First-principles data

Within r2SCAN+U, SrCaCuP2O8 (space group No. 8) is found to have an E_f of -2.76 eV atom⁻¹.
Within DFT-r2SCAN, V2Ba2O7 (space group No. 2) is found to have an E_f of -3.00 eV atom⁻¹.
Within r2SCAN+D3(BJ), GeSbSe3 (space group No. 148) is found to have an E_f of -0.28 eV atom⁻¹.
C5H3NOS (space group No. 14) was studied in r2SCAN+rVV10, where its E_f equals -0.03 eV atom⁻¹.
Within MS-PBEl, SnCdCu2S2Se2 (space group No. 42) (remark: doubtful: it includes the strain energy of another functional's geometry) is found to have an E_f of -0.31 eV atom⁻¹.
Ga2CuRhLa (space group No. 129) was studied in DFT-r2SCAN, where its E_f equals -0.69 eV atom⁻¹.
Within DFT-r2SCAN, Au4Ag2MgLa (space group No. 166) is found to have an E_f of -0.46 eV atom⁻¹.
Within TPSS, PbIn2Cl2Br2 (space group No. 12) (remark: doubtful: it includes the strain energy of another functional's geometry) is found to have an E_f of -0.88 eV atom⁻¹.